DFT results

We ran r2SCAN+rVV10 on Cs2NaGaSb2 in Ibam and found that its mass density is 4.56 g/cc, its energy relative to competing phases is -36 meV atom⁻¹ and its E_coh is 2.49 eV atom⁻¹. When GaSnBr₃ in R3̄ is calculated with optB86b-vdW, the mass density is 4.10 g/cc. When CaBN in Cmcm is calculated with r²SCAN, the mass density is 2.86 g/cc, the energy relative to competing phases is 84 meV atom⁻¹, the E_coh is 5.39 eV atom⁻¹ and the density of states at the Fermi level is 0.20 per eV per atom. We ran r2SCAN+rVV10 on ordered SbSe₀.₅S₀.₅ in P3m1 and found that its mass density is 5.48 g/cc and its energy relative to competing phases is 43 meV atom⁻¹. When BaPdS2 in Cmcm is calculated with rev-vdW-DF2, the mass density is 5.06 g/cc and the energy relative to competing phases is 10 meV atom⁻¹. We ran r²SCAN on CsYZnSe₃ in Cmcm and found that its mass density is 4.75 g/cc, its energy relative to competing phases is -32 meV atom⁻¹ and its E_coh is 3.98 eV atom⁻¹. In experiments on it, the density is 4.864 g/cm³ (orthorhombic, single crystal, 153 K, X-ray density). When SrPb4Te5 in I4/mmm is calculated with r2SCAN+rVV10, the mass density is 7.41 g/cc, the energy relative to competing phases is 7 meV atom⁻¹ and the E_coh is 3.48 eV atom⁻¹. When NaNb₃S₆ in P3̄1m is calculated with r²SCAN, the mass density is 3.94 g/cc, the energy relative to competing phases is 47 meV atom⁻¹, the E_coh is 5.12 eV atom⁻¹ and the density of states at the Fermi level is 0.49 per eV per atom. We ran r2SCAN+U on CoF4 in P21/c and found that its mass density is 3.65 g/cc. When rock-salt BaSe in Fm-3m is calculated with GGA-PBE, the mass density is 4.87 g/cc, the energy relative to competing phases is -1020 meV atom⁻¹ and the E_coh is 4.34 eV atom⁻¹. Experiment gives it a density of 5.02 g/cm³ (cubic, 298 K) and a cohesive energy of 191 kcal/mol (298 K). We ran r2SCAN+rVV10 on TlAu4I5 in Cmm2 and found that its mass density is 8.16 g/cc, its energy relative to competing phases is 33 meV atom⁻¹ and its E_coh is 2.63 eV atom⁻¹. When LaMoN3 in R3c is calculated with r²SCAN, the mass density is 7.00 g/cc, the energy relative to competing phases is -7 meV atom⁻¹ and the E_coh is 5.88 eV atom⁻¹.